{"compound": "tetragonal CsPd2H4", "space_group": "P4/mmm", "method": "r2SCAN meta-GGA", "volume of the unit cell (Z = 1) [Å³]": 126.5}
{"compound": "monoclinic TiTa4O5", "space_group": "C2/m", "method": "DFT (PBE)", "unit cell volume (Z = 2) [Å³]": 235.8, "volume per atom [Å³]": 11.79}
{"compound": "cubic ZrTi3C4", "space_group": "Pm-3m", "method": "HISS+SOC", "volume of the unit cell [Å³]": 85.62, "number of formula units Z": 1}
{"compound": "ZnAl2SeS3", "space_group": "Cm", "method": "DFT (PBEsol)", "unit cell volume (Z = 2) [Å³]": 293.1, "volume per atom [Å³]": 20.94}
{"compound": "monoclinic Rb2PoS3", "space_group": "P21/c", "method": "r2SCAN+rVV10", "volume of the conventional unit cell (24 atoms) [Å³]": 821.0}
{"compound": "cubic Nd3Au3Sb4", "space_group": "I-43d", "method": "r2SCAN+rVV10", "unit cell volume (Z = 4) [Å³]": 1008}
{"compound": "TiAl3", "space_group": "P4/mmm", "method": "DFT (PBEsol)", "volume of the unit cell (Z = 1) [Å³]": 64.46}
{"compound": "hexagonal WSi2", "space_group": "P6222", "method": "PET-MAD-S 1.6 (machine-learned potential)", "cell volume V [Å³]": 119.3, "number of formula units Z": 3}
{"compound": "tetragonal TiNi2Si3", "space_group": "I4/mmm", "method": "PET-OMat-S (machine-learned potential)", "cell volume [Å³]": 325.0, "number of formula units Z": 4}
{"compound": "tetragonal RhAuZn2", "space_group": "P4/mmm", "method": "r2SCAN meta-GGA", "volume of the conventional unit cell [Å³]": 57.24, "number of formula units Z": 1, "volume per atom [Å³]": 14.31}
{"compound": "Ca2LiPt4Ge3", "space_group": "P-4m2", "method": "MACE-MPA-0 (machine-learned potential)", "cell volume V (Z = 1) [Å³]": 187.6, "volume per atom [Å³]": 18.76}
{"compound": "orthorhombic Ba2TiPbO6", "space_group": "Amm2", "method": "MACE-MPA-0 (machine-learned potential)", "unit-cell volume [Å³]": 305.7, "number of atoms in the cell": 20}
{"compound": "tetragonal Al4P3Sb", "space_group": "I-42m", "method": "GFN1-xTB (tight binding)", "volume of the unit cell [Å³]": 352.0, "number of formula units Z": 2}
{"compound": "orthorhombic TbFe6Sn6", "space_group": "Cmcm", "method": "r2SCAN meta-GGA", "unit cell volume (Z = 4) [Å³]": 910.5}
{"compound": "orthorhombic Pa3WN7", "space_group": "C2221", "method": "r2SCAN meta-GGA", "volume of the conventional unit cell (44 atoms) [Å³]": 597.1}
{"compound": "monoclinic C7H8O2S2", "space_group": "P21/c", "method": "r2SCAN+rVV10", "unit cell volume (76 atoms) [Å³]": 741.0}
{"compound": "Te2SeO9", "space_group": "P-3m1", "method": "PET-OMat-S (machine-learned potential)", "unit-cell volume [Å³]": 161.7, "number of formula units Z": 1}
{"compound": "h-ScN", "method": "DFT (PBE)", "unit cell volume [Å³]": 54.08, "number of formula units Z": 2}
{"compound": "rhombohedral Ti2FeAl3", "space_group": "R-3m", "method": "r2SCAN meta-GGA", "unit cell volume (hexagonal axes) [Å³]": 271.1, "number of formula units Z": 3}
{"compound": "monoclinic AgBiSbAs5P8", "space_group": "P21/m", "method": "r2SCAN meta-GGA", "unit-cell volume (32 atoms) [Å³]": 834.9}
{"compound": "CuFe2Co2Ni7", "space_group": "P-4m2", "method": "DFT (PBEsol)", "volume of the conventional unit cell [Å³]": 127.7, "number of formula units Z": 1}
{"compound": "In2AlN2Sb", "space_group": "P3m1", "method": "PET-OMat-S (machine-learned potential)", "volume of the conventional unit cell (Z = 2) [Å³]": 232.3}
{"compound": "hexagonal Li3Zn2Sn4", "space_group": "P63/mmc", "method": "r2SCAN meta-GGA", "unit cell volume [Å³]": 408.4, "number of formula units Z": 2}
{"compound": "YPdP", "space_group": "F-43m", "method": "PET-MAD-S 1.6+D3(BJ) (machine-learned potential)", "volume of the unit cell [Å³]": 242.0, "number of formula units Z": 4}